Computed values

Calculations on a film of Pd₄Se(100) on ZnAl₂Se₄(100) with r2SCAN+rVV10 yield a shortest interatomic distance across the interface of 2.42 Å and an interfacial dipole of -0.839 eV.
Experiment gives SrSnO3 (perovskite, Pnma) a density of 6.434 g/cm³ (from unit-cell volume). Calculations on SrSnO₃ (space group No. 11) with r2SCAN yield a shear modulus of 35.8 GPa, an elastic modulus (E) of 90.5 GPa, a Poisson's ratio of 0.27, a D_calc of 5.06 g/cc, a bulk modulus of 49.4 GPa and a universal anisotropy index (5G_V/G_R + K_V/K_R − 6) of 2.4.
With r2SCAN, we obtain for Sr6Fe(CN2)2N3 (space group P21212) (at 300 K) a phonon frequency below which 50% of the heat is carried for a grain size of 100 nm of 58 cm-1 and a phonon frequency below which 90% of the heat is carried for a grain size of 100 nm of 186 cm-1.
As measured, FeSi2 (β-lebeauite, Cmce) has a formation enthalpy of -19.4 kcal/mol, or -0.28 eV/atom (298 K). With r2SCAN, we obtain for fluorite-type FeSi₂ a ΔH_f of -0.08 eV atom⁻¹.
Calculations on amorphous Zn₀.₆₄Sn₀.₃₁In₀.₀₅O₁.₃₃₅ with r2SCAN+rVV10 (remark: a learned potential made the glass) yield a harmonic heat capacity at 100 K of 0.199 kJ/(kg K), a harmonic heat capacity at 150 K of 0.286 kJ/(kg K), a harmonic heat capacity at 200 K of 0.352 kJ/(kg K), a harmonic heat capacity at 250 K of 0.400 kJ/(kg K), a harmonic heat capacity at 300 K of 0.434 kJ/(kg K) and a harmonic heat capacity at 400 K of 0.477 kJ/(kg K).
Calculations on MgZr₅Ir₆ (space group No. 71) with r2SCAN yield an average volume per atom of 17.3 Å³ per atom.
With r2SCAN, we obtain for Ca₂Rh₂In₃ (space group No. 12) a Ca 3d partial density of states at the Fermi level per eV per Ca atom of 0.23, a Rh 4d partial density of states at the Fermi level per eV per Rh atom of 0.37, an In 5s partial density of states at the Fermi level per eV per In atom of 0.057 and an In 5p partial density of states at the Fermi level per eV per In atom of 0.39.
Calculations on Li3Nb4O12 (space group P1) with HSE06 yield a high-frequency dielectric constant of 4.76, a refr. index of 2.18, a birefringence of 0.110, a normal-incidence reflectivity from ε_∞ of 0.138 and an α_el of 28.6 Å³ per formula unit.
Calculations on Ga on Ti's site in amorphous TiO2 (mean over sites) with HSE06 (remark: this method failed its lab check; a learned potential made the glass; the carrier often lies away from the defect) yield a (0/−1) CTL above the VBM of 1.17 eV, a (0/−1) CTL below the CBM of 3.07 eV, a (−1/−2) CTL above the VBM of 3.60 eV, a (−1/−2) CTL below the CBM of 0.65 eV, a (−2/−3) CTL above the VBM of 3.74 eV and a (−2/−3) CTL below the CBM of 0.50 eV.
In experiments on Hf3N4 (cubic (c-Hf3N4), I-43d), the band gap is 1.8 eV. Calculations on Hf₃N₄ (space group No. 55) with r2SCAN yield a calculated min. direct gap of 0.87 eV.
With vdW-DF-cx, we obtain for RuCu₃Al₈ (space group No. 21) an electronic density of states near the Fermi level (within about 0.4 eV) of 0.400 states/eV per atom.
With HSE06, we obtain for PdRuSi₂ (space group No. 99) (keeping the NiPdSi₂ lattice) a calculated bandgap of 0.00 eV.